Simulation summary

- C8H6Br2O2 [P21/c]: r²SCAN+rVV10 hole effective mass at 8° from the c* axis 2.5 m₀, hole effective mass at 8° from the a axis 9.3 m₀, hole eff. mass (b direction) 26 m₀
- cubic Zn4As2P [Fd-3m, #227]: r2SCAN meta-GGA 3p-projected electron count per P site in the occupied bands 4.6, normalized first moment of the occupied P 3p projected density of states about E_F -2.87 eV
- rhombohedral tricalcium dinitride (Ca3N2) [R-3c, #167], substitutional sodium on the calcium site (Na_{Ca}), optimal growth conditions for forming the defect: r²SCAN with HSE06 band edges midgap formation energy 1.62 eV
- monoclinic intermetallic Ba2RhZn [P2_1/m, #11]: r2SCAN meta-GGA Ba 5d projected DOS at the Fermi level (states/eV per Ba atom) 0.54, Rh 4d projected DOS at the Fermi level (states/eV per Rh atom) 0.24, Zn 3d projected DOS at the Fermi level (states/eV per Zn atom) 0.007
- double perovskite Ba2ScSbO6, barium antisite on the scandium site (Ba_{Sc}): r²SCAN with HSE06 band edges (remark: further charges may be stable) (0/-1) acceptor level above the valence band 0.91 eV, (0/-1) acceptor level below the conduction band 4.44 eV
- monoclinic ordered NiGe0.25Si0.75 [Pm, #6]: r2SCAN meta-GGA B_0 172 GPa
- tetragonal intermetallic ScPd6Pb [P4/mmm, #123]: r2SCAN meta-GGA shortest Pd–Pd distance 2.80 Å, shortest Sc–Pd bond length 2.80 Å, shortest Pd–Pb bond length 2.84 Å
- CaBi2B4O10 [P-1]: r2SCAN meta-GGA theoretical smallest direct gap 4.13 eV, theoretical band gap including spin-orbit coupling 3.47 eV
- amorphous Al0.49Y0.24Hf0.18Zr0.09O1.635: r²SCAN+rVV10 (remark: a learned potential made the glass) mass density 5.15 g/cm^3
- tetragonal Cs2Pb(NO3)2Cl2 [I4_1/amd, #141]: HSE06 hybrid DFT electronic contribution to the dielectric constant 2.93, refr. index 1.71, refractive index anisotropy (Δn) 0.059, sub-bandgap reflectance 0.069, electronic polarisability 25.0 Å³ per formula unit
- hexagonal V4C2PS [P-6m2, #187]: SevenNet-l3i5 (machine-learned potential) lowest optical-branch frequency at the BZ center (negative for an imaginary mode) 102.9 cm^-1
- orthorhombic C14H10CdN6Zn [Cccm, #66]: r²SCAN+rVV10 mean atomic volume 13.7 A^3/atom